DFT results

Crystal	Space group	Case	Method	Remark	Result
Al2GeSe	No. 122	-	r²SCAN	-	vibrational Helmholtz free energy at 50 K 40 meV atom⁻¹; vibrational Helmholtz free energy at 100 K 37 meV atom⁻¹; vibrational Helmholtz free energy at 200 K 21 meV atom⁻¹; vibrational Helmholtz free energy at 298 K -4 meV atom⁻¹; vibrational Helmholtz free energy at 600 K -124 meV atom⁻¹; vibrational Helmholtz free energy at 1000 K -340 meV atom⁻¹
BaWNF5	Cm	-	HSE06	-	high-frequency relative permittivity 2.54; lowest zone-center optical phonon frequency 38 1/cm; top of the phonon spectrum at Γ with the LO–TO correction applied 1155 1/cm
Cd2ZnTe2Se	No. 36	-	r²SCAN + SOC	-	electrical conductivity per relaxation time σ/τ of the undoped material at 600 K 3.5e-05 ×10¹⁸ per Ω m s; electrical conductivity per relaxation time σ/τ of the undoped material at 900 K 0.0030 ×10¹⁸ per Ω m s
BaCu6Ge2S8	No. 57	hydrogen interstitial (H_i)	HSE06	-	trap level Et − Ev (+/−) 1.18 eV; trap depth Ec − Et (+/−) 0.91 eV
Ca2MnZrO6	P21/c	-	r²SCAN+U	-	conduction-band density-of-states effective mass 1.5 m0; electron effective density of states (Nc) at 300 K 4.7e+19 per cm³; CB1–CB2 separation within the CBM spin channel 0.12 eV; effective hole mass 8.5 m0; density of states effective mass of holes 18 m0; effective valence band density of states (300 K) 1.9e+21 per cm³
RbGdIn2I6	R3	-	PBEsol	-	lowest zone-centre optic mode frequency (negative when imaginary) 23.61 1/cm
Sr4Sb2Se	No. 122	temperature: 300, bands: hse06, carriers: electrons, doping: 19	AMSET without the carriers' screening of phonons (r²SCAN's bands fitted to HSE06's, with spin-orbit coupling)	-	Seebeck coefficient calculated with AMSET at 300 K and an electron concentration of 10¹⁹ cm⁻³ -184 uV/K; n-type PF_max at 300 K calculated with AMSET 2.0 μW/(cm K²); AMSET-calculated best-axis power factor (PF) at 300 K, maximized over electron concentration 4.8 μW/(cm K²); ratio of the maximum n-type power factor along the best axis to the worst-axis power factor at the same carrier concentration (AMSET, 300 K) 7.7; peak n-type ZT at 300 K with an assumed lattice thermal conductivity 0.06
Mn2CoAl	No. 216	-1.5% biaxial strain in the (110) plane	r²SCAN+rVV10	doubtful: the run may have ended in a false, metastable or unconverged electronic or spin state	atomic volume 12.5 Å³/atom
C18H12AuS12	P-1	-	r²SCAN+rVV10	-	net spin moment 0.01 μ_B/atom
NiCu2Al	No. 123	indium on the aluminum site (In_Al), 1 in 8	r²SCAN	-	substitutional energy 1.23 eV
hexagonal cadmium sulfide (0001)B covered by bcc chromium(111), coincidence cell 2	-	-	r²SCAN+rVV10 with HSE06 band edges	this method failed a lab check: a barrier's change between two metals on one substrate	Schottky barrier height for electrons 0.228 eV; Schottky barrier height for holes 1.96 eV
C17H38N4O3	No. 1	-	r²SCAN+rVV10	-	average electron effective mass 9.00 m0
CGeSi3	No. 160	-	PET-OMat-S (machine-learned potential)	-	lowest zone-centre optic mode frequency (negative when imaginary) 65.32 1/cm
pyrophanite (MnTiO3)	R-3	-	r²SCAN+U	-	average QTAIM atomic volume of Mn 9.8 Å³; average QTAIM atomic volume of Ti 7.0 Å³; average QTAIM atomic volume of O 12.6 Å³
La2Zn3In5	No. 72	-	r²SCAN	-	product of resistivity and electron mean free path along the least favourable axis 36.2 ×10⁻¹⁶ Ω m²
NdYbS3	No. 63	(001) surface, top layer S, then Yb	r²SCAN	-	workfunction 5.84 eV